MnCo₂Al₄ (space group P4/mmm) by r2SCAN+DMFT at 600 K with a fixed double counting, paramagnetic, with an assumed rate for phonons -> DMFT resistivity at 600 K 117 uOhm cm
MnPt₆Cu (space group Fm3̄m) by r2SCAN+DMFT at 600 K with a fixed double counting, paramagnetic, with an assumed rate for phonons (remark: with mostly assumed scattering) -> DMFT resistivity at 600 K 26 uOhm cm, DFT+DMFT thermopower S(600 K) 12.9 μV/K